DFT results

Within r2SCAN, CuNb2As (P21/m) is found to have a size of the As NMR quadrupolar coupling CQ of 11.6 MHz and a highest-frequency As NQR line of 6.35 MHz.

LaAu10Zn2 (Fmmm) was studied in r2SCAN, where its size of the Zn NMR quadrupolar coupling CQ equals 8.14 MHz and its highest-frequency Zn NQR line equals 2.39 MHz.

AlCaSr (C2/m) was studied in r2SCAN, where its size of the Ca NMR quadrupolar coupling CQ equals 2.60 MHz, its highest-frequency Ca NQR line equals 0.535 MHz, its Vzz(Al) equals -0.64 ×10²¹ V/m², its asymmetry parameter of the electric field gradient at Al equals 0.82, its size of the Al NMR quadrupolar coupling CQ equals 2.28 MHz and its highest-frequency Al NQR line equals 0.622 MHz.

NpSr2RbO6 (P21/c) was studied in r2SCAN, where its size of the Sr NMR quadrupolar coupling CQ equals 44.8 MHz, its highest-frequency Sr NQR line equals 6.87 MHz, its Vzz(Np) equals 26.1 ×10²¹ V/m² and its asymmetry parameter of the electric field gradient at Np equals 0.85.

Cs2Co3ScF12 (P-1) was studied in r2SCAN+U, where its size of the Sc NMR quadrupolar coupling CQ equals 10.2 MHz and its highest-frequency Sc NQR line equals 2.15 MHz.

Within r2SCAN, Mn2LaGeC (Cmcm) is found to have a size of the Mn NMR quadrupolar coupling CQ of 49.1 MHz, a highest-frequency Mn NQR line of 13.8 MHz, a Vzz(Ge) of 1.83 ×10²¹ V/m², an asymmetry parameter of the electric field gradient at Ge of 0.90, a size of the Ge NMR quadrupolar coupling CQ of 8.66 MHz and a highest-frequency Ge NQR line of 1.34 MHz.

Within r2SCAN, PdSc (Cmcm) is found to have a size of the Pd NMR quadrupolar coupling CQ of 122 MHz and a highest-frequency Pd NQR line of 34.6 MHz.

CaZnMn(AsO4)2(OH)·H2O (P1) was studied in r2SCAN+U, where its size of the Zn NMR quadrupolar coupling CQ equals 10.6 MHz, its highest-frequency Zn NQR line equals 2.97 MHz, its Vzz(Mn) equals -3.73 ×10²¹ V/m², its asymmetry parameter of the electric field gradient at Mn equals 0.14, its size of the Mn NMR quadrupolar coupling CQ equals 29.8 MHz and its highest-frequency Mn NQR line equals 8.89 MHz.

SbOBr (C2/m) was studied in r2SCAN+rVV10, where its size of the O NMR quadrupolar coupling CQ equals 4.86 MHz, its highest-frequency O NQR line equals 1.43 MHz, its Vzz(Br) equals 36.8 ×10²¹ V/m², its asymmetry parameter of the electric field gradient at Br equals 0.12, its size of the Br NMR quadrupolar coupling CQ equals 274 MHz and its highest-frequency Br NQR line equals 138 MHz.

Within r2SCAN+rVV10, InCs4SbCl12 (P4/mmm) is found to have a size of the In NMR quadrupolar coupling CQ of 23.2 MHz, a highest-frequency In NQR line of 3.87 MHz, a Vzz(Sb) of -1.09 ×10²¹ V/m², an asymmetry parameter of the electric field gradient at Sb of 0.00, a size of the Sb NMR quadrupolar coupling CQ of 14.4 MHz and a highest-frequency Sb NQR line of 4.31 MHz.

MgK2CsF5 (Immm) was studied in r2SCAN, where its size of the K NMR quadrupolar coupling CQ equals 2.24 MHz, its highest-frequency K NQR line equals 1.16 MHz, its Vzz(Mg) equals -0.46 ×10²¹ V/m², its asymmetry parameter of the electric field gradient at Mg equals 0.91, its size of the Mg NMR quadrupolar coupling CQ equals 2.20 MHz and its highest-frequency Mg NQR line equals 0.591 MHz.

Co2Sc2Ge2C (C2/m) was studied in r2SCAN, where its size of the Co NMR quadrupolar coupling CQ equals 25.8 MHz, its highest-frequency Co NQR line equals 5.44 MHz, its Vzz(Ge) equals 8.88 ×10²¹ V/m², its asymmetry parameter of the electric field gradient at Ge equals 0.11, its size of the Ge NMR quadrupolar coupling CQ equals 42.1 MHz and its highest-frequency Ge NQR line equals 7.01 MHz.

Within r2SCAN, V2CoPt2 (C2/m) is found to have a size of the Co NMR quadrupolar coupling CQ of 60.0 MHz and a highest-frequency Co NQR line of 12.1 MHz.

Au6ZnGa2 (C2/m) was studied in r2SCAN, where its size of the Ga NMR quadrupolar coupling CQ equals 21.5 MHz and its highest-frequency Ga NQR line equals 10.8 MHz.

Within r2SCAN, Co4ZrHf2Si4 (Immm) is found to have a size of the Zr NMR quadrupolar coupling CQ of 12.5 MHz, a highest-frequency Zr NQR line of 3.76 MHz, a Vzz(Co) of -4.16 ×10²¹ V/m², an asymmetry parameter of the electric field gradient at Co of 0.44, a size of the Co NMR quadrupolar coupling CQ of 42.2 MHz and a highest-frequency Co NQR line of 8.87 MHz.

InScAc2S6 (P21/c) was studied in r2SCAN, where its size of the In NMR quadrupolar coupling CQ equals 96.1 MHz, its highest-frequency In NQR line equals 15.9 MHz, its Vzz(Ac) equals -15.2 ×10²¹ V/m² and its asymmetry parameter of the electric field gradient at Ac equals 0.18.

Within r2SCAN+rVV10, NiBaAs (Pnma) is found to have a size of the Ni NMR quadrupolar coupling CQ of 11.4 MHz, a highest-frequency Ni NQR line of 5.97 MHz, a Vzz(As) of -0.81 ×10²¹ V/m², an asymmetry parameter of the electric field gradient at As of 0.23, a size of the As NMR quadrupolar coupling CQ of 6.10 MHz and a highest-frequency As NQR line of 3.07 MHz.

Within r2SCAN+U, Li2CoSi2O6 (Fdd2) is found to have a size of the Co NMR quadrupolar coupling CQ of 15.4 MHz, a highest-frequency Co NQR line of 3.29 MHz, a Vzz(Si) of -2.86 ×10²¹ V/m² and an asymmetry parameter of the electric field gradient at Si of 0.72.

Within r2SCAN, PtSrN (P4/mmm) is found to have a size of the N NMR quadrupolar coupling CQ of 0.391 MHz and a highest-frequency N NQR line of 0.293 MHz.

Within r2SCAN, CsNbB2O6 (Pmn21) is found to have a size of the Nb NMR quadrupolar coupling CQ of 9.98 MHz, a highest-frequency Nb NQR line of 1.56 MHz, a Vzz(B) of 2.52 ×10²¹ V/m², an asymmetry parameter of the electric field gradient at B of 0.24, a size of the B NMR quadrupolar coupling CQ of 2.48 MHz and a highest-frequency B NQR line of 1.25 MHz.

SnZrHfN (P-6m2) was studied in r2SCAN, where its size of the Zr NMR quadrupolar coupling CQ equals 9.49 MHz, its highest-frequency Zr NQR line equals 2.85 MHz, its Vzz(N) equals -0.12 ×10²¹ V/m², its asymmetry parameter of the electric field gradient at N equals 0.00, its size of the N NMR quadrupolar coupling CQ equals 0.061 MHz and its highest-frequency N NQR line equals 0.046 MHz.

Within r2SCAN, TiZr4SiSb2 (I4/mcm) is found to have a size of the Sb NMR quadrupolar coupling CQ of 125 MHz and a highest-frequency Sb NQR line of 33.4 MHz.

Li2Ba2TeO6 (R-3m) was studied in r2SCAN, where its size of the Ba NMR quadrupolar coupling CQ equals 41.3 MHz, its highest-frequency Ba NQR line equals 20.6 MHz, its Vzz(Te) equals -0.034 ×10²¹ V/m², its asymmetry parameter of the electric field gradient at Te equals 0.00, its Vzz(O) equals 10.0 ×10²¹ V/m² and its asymmetry parameter of the electric field gradient at O equals 0.04.

C16H8Cl2N6NiO4 (P-1) was studied in r2SCAN+rVV10, where its size of the Cl NMR quadrupolar coupling CQ equals 19.2 MHz and its highest-frequency Cl NQR line equals 9.76 MHz.